DFT results

formula, symmetry, case, theory, result
Hf3Zr3AuSb2, P-62m, "(10-10) surface plane, 6.7 Å thick layer", r2SCAN+SOC, DOS within ~0.2 eV of E_F 1.266 states/eV per atom
Cu2SiS3, Cmc21, "Si_i, growth conditions giving the lowest defect formation energy", r2SCAN with HSE06 band edges, defect formation energy of the +2 charge state for E_F at the valence band edge 2.37 eV; defect formation energy of the +1 charge state for E_F at the valence band edge 3.33 eV; defect formation energy of the 0 charge state for E_F at the valence band edge 3.36 eV; defect formation energy of the -1 charge state for E_F at the valence band edge 4.69 eV; defect formation energy of the -2 charge state for E_F at the valence band edge 6.45 eV